We ran r2SCAN meta-GGA on the Ca-Ag-Al compound CaAg2Al2 [I4/mmm, #139] and found that its E_above_hull is 62 meV/atom, its cohesive energy is 3.24 eV per atom, its DOS(EF) is 0.47 per eV per atom, its unrenormalized Sommerfeld coefficient γ0 is 5.55 mJ/(mol K²) and its theoretical density is 4.95 g/cm3.

We ran PBEsol+DMFT on the Ag-Ni compound AgNi5 [Cmmm, #65] and found that its electronic specific heat coefficient Cel/T is 127.02 mJ/(mol K²).

When MnZn2 [I4/mmm] is calculated with r2SCAN meta-GGA, the E_above_hull is 27 meV/atom, the cohesive energy is 2.13 eV per atom, the DOS(EF) is 0.36 per eV per atom, the unrenormalized Sommerfeld coefficient γ0 is 2.55 mJ/(mol K²) and the theoretical density is 7.23 g/cm3.

When BaPd3Ga2 [P6/mmm] is calculated with PBEsol+DMFT, the electronic specific heat coefficient Cel/T is 3.222 mJ/(mol K²).

When platinum iridium telluride (PtIrTe3) [R-3m, #166] is calculated with r²SCAN+rVV10, the E_above_hull is 50 meV/atom, the cohesive energy is 4.57 eV per atom, the DOS(EF) is 0.53 per eV per atom, the unrenormalized Sommerfeld coefficient γ0 is 6.25 mJ/(mol K²), the theoretical density is 10.78 g/cm3 and the formation energy E_f calculated with spin–orbit coupling (SOC) is -0.316 eV per atom.

We ran r2SCAN meta-GGA on the Sc-Zr-In compound ScZr2In [Cmcm, #63] and found that its E_above_hull is 60 meV/atom, its cohesive energy is 4.72 eV per atom, its DOS(EF) is 0.76 per eV per atom, its unrenormalized Sommerfeld coefficient γ0 is 7.12 mJ/(mol K²) and its theoretical density is 6.29 g/cm3.

We ran r2SCAN meta-GGA on MgZrCuAg [F-43m] and found that its frequency of the lowest Γ-point optical mode (negative values denote imaginary frequencies) is 100.6 cm⁻¹, its mean coefficient of linear thermal expansion at T = 300 K is 12.54 10⁻⁶/K, its thermodynamic Grüneisen parameter γth at 300 K is 1.719, its Cp(300 K) is 97.84 J/(mol K) and its entropy S at T = 298.15 K is 147.20 J/(mol K).

We ran r2SCAN meta-GGA on SrYIn2 [P4/mmm] and found that its E_above_hull is 73 meV/atom, its cohesive energy is 3.20 eV per atom, its DOS(EF) is 0.57 per eV per atom, its unrenormalized Sommerfeld coefficient γ0 is 5.36 mJ/(mol K²) and its theoretical density is 5.73 g/cm3.

When the Cu-Au-Sn compound CuAuSn [F-43m, #216] is calculated with PET-OMAD-S (machine-learned potential), the frequency of the lowest Γ-point optical mode (negative values denote imaginary frequencies) is 101.3 cm⁻¹, the mean coefficient of linear thermal expansion at T = 300 K is 19.52 10⁻⁶/K, the thermodynamic Grüneisen parameter γth at 300 K is 2.700, the Cp(300 K) is 76.02 J/(mol K) and the entropy S at T = 298.15 K is 136.14 J/(mol K).

We ran r2SCAN meta-GGA on cobalt zinc germanide (CoZnGe) [P42/mmc, #131] and found that its E_above_hull is 73 meV/atom, its cohesive energy is 3.37 eV per atom, its DOS(EF) is 0.53 per eV per atom, its unrenormalized Sommerfeld coefficient γ0 is 3.72 mJ/(mol K²) and its theoretical density is 7.60 g/cm3.

When Sr2Mg3Au6 [R-3c] is calculated with r2SCAN meta-GGA, the E_above_hull is 41 meV/atom, the cohesive energy is 3.32 eV per atom, the DOS(EF) is 0.35 per eV per atom, the unrenormalized Sommerfeld coefficient γ0 is 9.2 mJ/(mol K²), the theoretical density is 9.75 g/cm3 and the formation energy E_f calculated with spin–orbit coupling (SOC) is -0.663 eV per atom.

We ran r²SCAN+rVV10 on Cu2CdGeTeSe3 [Cm] and found that its 50 K vibrational entropy is 52.0 J/(mol K), its 100 K vibrational entropy is 128.0 J/(mol K), its 200 K vibrational entropy is 241.6 J/(mol K), its 298 K vibrational entropy is 316.0 J/(mol K), its 600 K vibrational entropy is 452.0 J/(mol K) and its 1000 K vibrational entropy is 553.6 J/(mol K).

When the Y-Mn-Fe compound YMnFe4 [F-43m, #216] is calculated with r2SCAN meta-GGA, the E_above_hull is 116 meV/atom, the cohesive energy is 4.25 eV per atom, the DOS(EF) is 1.16 per eV per atom, the unrenormalized Sommerfeld coefficient γ0 is 16.44 mJ/(mol K²) and the theoretical density is 6.80 g/cm3.

We ran r2SCAN meta-GGA on ZrRhSn [P-62c] and found that its E_above_hull is 0.0 meV/atom, its cohesive energy is 5.64 eV per atom, its DOS(EF) is 0.40 per eV per atom, its unrenormalized Sommerfeld coefficient γ0 is 2.85 mJ/(mol K²), its theoretical density is 9.12 g/cm3 and its formation energy E_f calculated with spin–orbit coupling (SOC) is -0.837 eV per atom.

We ran PBEsol+DMFT on tantalum iron arsenide (TaFeAs) [P-62m, #189] and found that its electronic specific heat coefficient Cel/T is 19.245 mJ/(mol K²).

We ran r2SCAN meta-GGA on Sr4CdTl3 [I4/mmm] and found that its E_above_hull is 0.0 meV/atom, its cohesive energy is 2.29 eV per atom, its DOS(EF) is 0.57 per eV per atom, its unrenormalized Sommerfeld coefficient γ0 is 10.80 mJ/(mol K²), its theoretical density is 6.68 g/cm3 and its formation energy E_f calculated with spin–orbit coupling (SOC) is -0.521 eV per atom.